Within r²SCAN, BaLaMnS4 (space group Cmcm) is found to have a magnetisation of 0.28 T and a spin polarisation at Fermi level of 100 %.